Task: estimate the HSE06 with spin–orbit coupling result for p-type transport in tin monosulfide (space group Cmcm).
Answer: (S²σ/τ)_max at T = 300 K 9.5 ×10¹⁰ W/(m K² s), (S²σ/τ)_max at T = 600 K 22 ×10¹⁰ W/(m K² s) and (S²σ/τ)_max at T = 900 K 37 ×10¹⁰ W/(m K² s)